Simulation summary

| Compound | Symmetry | System | Method | Result | observed |
|---|---|---|---|---|---|
| Rh-Pt-Be compound RhPtBe2 | Fm-3m, cubic | (110) surface | r2SCAN meta-GGA | surface energy 2.50 J/m² | - |
| La5As4Br | I4/m, tetragonal | - | r²SCAN+rVV10 | interband ε2 (0.5 eV) 5.1; interband ε2 (0.75 eV) 1.7; interband ε2 (1 eV) 0.80; interband ε2 (1.25 eV) 0.39; interband ε2 (1.5 eV) 0.37; interband ε2 (2 eV) 3.8 | - |
| Ca2Mn2O7 (calcium manganese oxide) | P-1, triclinic | - | r²SCAN+U | Curie Weiss temperature 38 K | - |
| Sr4SbPO | I4mm | - | HSE06 + SOC | undoped Seebeck coefficient with scattering by density of states (900 K) -782 μV/K | - |
| Ba-Ag-Au compound Ba6AgAu3 | P2_1/m, monoclinic | - | r2SCAN meta-GGA | resistivity times mean free path along worst axis 66.2 ×10⁻¹⁶ Ω m² | - |
| Pb2Nb2O7 | C2/m | on the lattice of Sn2Nb2O7 | HSE06 hybrid DFT | theoretical smallest direct gap 4.037 eV | - |
| AgZn3InS5 | P1 | - | HSE06 hybrid DFT | electronic permittivity 5.40; refractive index 2.32; birefringence 0.021; reflectance below the gap 0.159; electronic polarisability 30.4 Å³ per formula unit | AgZn3InS5 (hexagonal): refractive index 2.34 (at 1064 nm, along c) |
| Ba2LuNpO6 (barium lutetium neptunium oxide) | Fm-3m, cubic | - | r²SCAN+U | energy above hull 0.0 meV/atom; density 8.04 g/cm³ | - |
| BaGaAlSe4 | P4/nbm | electrons | r²SCAN + SOC | Seebeck coefficient at 900 K (doping 1e+18 per cm³) -511 μV/K; Seebeck coefficient at 900 K (doping 1e+19 per cm³) -316 μV/K; Seebeck coefficient at 900 K (doping 1e+20 per cm³) -148 μV/K | - |
| CaRu2C2 (calcium ruthenium carbide) | Fddd, orthorhombic | - | HSE06 hybrid DFT | volume 13.3 Å³ per atom | - |
| Mg-Rh-Pt-Sn compound Mg4RhPtSn2 | P-6m2, hexagonal | - | r2SCAN meta-GGA | unscreened plasma energy of free electrons 4.65 eV; least unscreened plasma energy over polarisations 1.33 eV; lowest plasmon 13.77 eV; sunlight absorbed by an opaque piece 46 %; daylight through a 10 nm film 29 %; width of hyperbolic range 0.65 eV | - |
| Ag-Zn-Ga compound Ag8ZnGa2 | C2/m, monoclinic | - | r2SCAN meta-GGA | mean Bader charge (Ag) -0.10 e; mean Bader charge (Zn) 0.33 e; mean Bader charge (Ga) 0.24 e | - |